First-principles data

* TlLaTeSe [R3m]: HSE06 computed band gap 1.71 eV
* glassy Si33.33O66.67, F substitutional on O (F_{O}): HSE06 (remark: this method missed its lab check; a learned potential made the glass; HSE06 spreads holes too much in silica) standard deviation over sites of the vertical level above valence band (charge 0 to +1) 0.19 eV, standard deviation over sites of the vertical level above valence band (charge 0 to -1) 0.16 eV, standard deviation over sites of the vertical level above valence band (charge -1 to 0) 0.97 eV
* Sr2AuCd3 [Imm2]: r2SCAN energy of formation -0.47 eV/atom
* orthorhombic Ca5Ga6O14 [Cmc21]: r2SCAN (remark: signs depend on the cell's orientation) second-harmonic coefficient (d32) 0.07 pm/V, second-harmonic coefficient (d31) -0.05 pm/V, second-harmonic coefficient (d33) -0.05 pm/V
* monoclinic KAcPtO3 [C2/m]: r²SCAN shifted to the HSE06 gap computed onset above band gap 1.41 eV, onset of direct absorption at 10 per μm 3.87 eV, direct absorption at 589 nm 0.00 per μm, efficiency of an ideal solar cell 0.5 μm thick by direct absorption 1.2 %
* ThSe3 [P21/m]: r²SCAN+rVV10 rms displacement at 298 K (Th, a) 0.093 Å, rms displacement at 298 K (Th, b) 0.077 Å, rms displacement at 298 K (Th, c) 0.107 Å, rms displacement at 298 K (Se, a) 0.112 Å, rms displacement at 298 K (Se, b) 0.110 Å, rms displacement at 298 K (Se, c) 0.125 Å
* orthorhombic ScHf2Pt3 [Pmmn]: r2SCAN permittivity at 633 nm (ε1) -3.0, permittivity at 633 nm (ε2) 11
* ε-cobalt monosilicide, Ni in dilute solid solution: r2SCAN (remark: it replaces Co) heat of solution at saturation -0.11 eV, change of volume 0.7 Å³ per solute atom